Computed values

formula & space group & system & method & remark & E_sol relative to the pure solute element [eV] \\
\hline
Al3 Fe2 Si3 & P2_1/c & dilute Bi solute & r2SCAN meta-GGA & it replaces Si; with a chemical potential of 0.0 eV for the replaced atom & 2.08 \\